Simulation summary

Formula  Symmetry  Functional  Vibrational entropy S_vib at T = 50 K [J/(mol K)]  Vibrational entropy S_vib at T = 100 K [J/(mol K)]  Vibrational entropy S_vib at T = 200 K [J/(mol K)]  Vibrational entropy S_vib at T = 298 K [J/(mol K)]  Vibrational entropy S_vib at T = 600 K [J/(mol K)]  Vibrational entropy S_vib at T = 1000 K [J/(mol K)]
CaPO3F·2H2O  P-1  r2SCAN+rVV10  13  48  120  180  319  442
pyrochlore gadolinium hafnate (Gd2Hf2O7)  -  r²SCAN  29  82  183  263  431  565